Ti2Rh5Sn in Pbam by r2SCAN -> bulk modulus K 216 GPa
intermetallic Nb5W2 in I4/mmm by PBEsol -> bulk modulus K 215 GPa
lanthanum manganese boride LaMnB4 in Pbam by r2SCAN -> bulk modulus K 156 GPa
SrCu4BiP2 in P4/mmm by r2SCAN -> bulk modulus K 70 GPa
La5IrIn2 in Pbam by r2SCAN -> bulk modulus K 45 GPa
cerium iridium aluminum hydride CeIrAlH2 in P6_3/mmc by r2SCAN -> bulk modulus K 96 GPa
intermetallic Y2Ru2Al in Immm by r2SCAN -> bulk modulus K 113 GPa
lanthanum cobalt nickel silicide La2CoNi3Si4 in P-4m2 by r2SCAN -> bulk modulus K 122 GPa
Sc2MgPt2 in P4/mbm by r2SCAN -> bulk modulus K 114 GPa
Co2Fe3W(PO4)6 in R3 by r2SCAN+U -> bulk modulus K 144 GPa
intermetallic TaRu3 in I4/mmm by MACE-MPA-0 (machine-learned potential) -> bulk modulus K 261 GPa
K2Mn3(HPO3)4 in R-3m by r2SCAN+U -> bulk modulus K 71 GPa
hafnium titanium oxide Hf3TiO8 in Immm by SevenNet-l3i5 (machine-learned potential) -> bulk modulus K 212 GPa
intermetallic TiTaPd2 in P4/mmm by r2SCAN -> bulk modulus K 193 GPa
yttrium ruthenium platinum silicide Y2RuPt3Si4 in P-4m2 by r2SCAN -> bulk modulus K 174 GPa
SrSnHgO2I2 in Cm by PBEsol -> bulk modulus K 36 GPa
praseodymium aluminum oxide PrAlO3 in R-3c by rVV10 -> bulk modulus K 186 GPa
Ta3Zn3N in Fd-3m by r2SCAN -> bulk modulus K 203 GPa
bismuth indium sulfide BiInS2 in Cmcm by r2SCAN -> bulk modulus K 31 GPa
VCoAs in Pnma by r2SCAN -> bulk modulus K 171 GPa
intermetallic VRh2Ir in Ama2 by PBEsol -> bulk modulus K 310 GPa
Bi2MgRuO6 in P21/c by r2SCAN -> bulk modulus K 112 GPa
rhodium ruthenium fluoride RhRuF6 in R-3 by r2SCAN -> bulk modulus K 60 GPa
ZnBeGe2N4 in Pc by r2SCAN+rVV10 -> bulk modulus K 199 GPa